| crystal | symmetry | functional | result |
|---|---|---|---|
| As4GaIn4P | R3m | PET-OMat-S (machine-learned potential) | unit cell volume (hexagonal axes) 835.0 Å³; number of formula units Z 3 |
| Au3Zn | I4/mmm | r²SCAN | unit cell volume (Z = 4) 266.2 Å³ |
| MgTa2Rh4Ir4 | P4/mmm | GGA-PBE | unit cell volume 174.3 Å³; number of formula units Z 1; volume per atom 15.85 Å³ |
| alpha-tin | Fd-3m | GGA-PBE | unit cell volume (8 atoms) 294.5 Å³ |